DFT results

Compound & Space group & Functional & Result \\
\hline
cubic Ag₃AsO₄ & P4̄3n & PBEsol & volume of the conventional unit cell 226.1 Å³; number of atoms in the cell 16 \\
tetragonal Ag₂CuAsS₄ & I4̄2m & HSE06 & volume of the conventional unit cell (Z = 2) 342.1 Å³ \\
orthorhombic Lu₂HfO₅ & Cmcm & PBEsol & volume of the conventional unit cell (32 atoms) 469.4 Å³ \\
Ti2Se3Te & P3m1 & rev-vdW-DF2 & volume of the conventional unit cell 139.9 Å³; number of atoms in the cell 6 \\
tetragonal NiHfWO₆ & P4₂nm & r2SCAN+U & volume of the conventional unit cell 205.9 Å³; number of formula units Z 2 \\
rhombohedral Ra₂La₂NiW₂O₁₂ & R3̄m & r2SCAN+U & volume of the conventional unit cell (hexagonal axes, 57 atoms) 784.9 Å³; volume per atom 13.77 Å³ \\
BaLaCu2Ge2 & P4mm & PET-OMAD-S (machine-learned potential) & volume of the conventional unit cell 138.7 Å³; number of formula units Z 1 \\
Pr2CuN3 & Immm & SevenNet-0 (machine-learned potential) & volume of the conventional unit cell (12 atoms) 175.3 Å³; volume per atom 14.60 Å³ \\
hexagonal SbI₃ & P6₃ & rev-vdW-DF2 & volume of the conventional unit cell (8 atoms) 327.9 Å³ \\
monoclinic Ti₄CuGa₃Ge₂ & P2/m & r2SCAN & volume of the conventional unit cell 151.2 Å³; number of formula units Z 1 \\
rhombohedral Zn₃Al₄Ga & R3̄m & PET-OMAD-S (machine-learned potential) & volume of the conventional unit cell (hexagonal axes) 375.5 Å³; number of formula units Z 3 \\
monoclinic Zr₂Ta₂C₃ & C2/m & r2SCAN & volume of the conventional unit cell 188.8 Å³; number of formula units Z 2 \\
rhombohedral Mo₃Be₈Al & R3m & r2SCAN & volume of the conventional unit cell (hexagonal axes, 36 atoms) 371.2 Å³; volume per atom 10.31 Å³ \\
rhombohedral CdZnTe₂ & R3m & PBE+D3(BJ) & volume of the conventional unit cell (hexagonal axes) 376.5 Å³; number of formula units Z 3 \\
GaNO4 & I-4 & PBEsol & volume of the conventional unit cell 132.8 Å³; number of atoms in the cell 12 \\
orthorhombic Mo₃S₇ & Cmcm & r2SCAN+rVV10 & volume of the conventional unit cell (40 atoms) 822.0 Å³ \\
hexagonal ScCdGe & P6₃mc & r2SCAN & volume of the conventional unit cell (Z = 2) 118.5 Å³; volume per atom 19.75 Å³ \\
V2PdLi & P4/mmm & PET-OMat-S (machine-learned potential) & volume of the conventional unit cell 53.71 Å³; number of atoms in the cell 4 \\
monoclinic NaZnSnSb & P2₁ & r2SCAN & volume of the conventional unit cell 425.9 Å³; number of atoms in the cell 16 \\
monoclinic Ca₂Rh₂Zn₃ & C2/m & r2SCAN & volume of the conventional unit cell 268.0 Å³; number of formula units Z 2 \\
triclinic YBr₂Cl & P1 & LDA & volume of the conventional unit cell (Z = 2) 242.6 Å³ \\
orthorhombic ScNbB₃ & Cmcm & r2SCAN & volume of the conventional unit cell 210.4 Å³; number of formula units Z 4 \\
monoclinic PbCdF₄ & P2/c & r2SCAN & volume of the conventional unit cell 190.4 Å³; number of atoms in the cell 12 \\
SrRuO3 & I4/mcm & SevenNet-l3i5 (machine-learned potential) & volume of the conventional unit cell 251.3 Å³; number of atoms in the cell 20 \\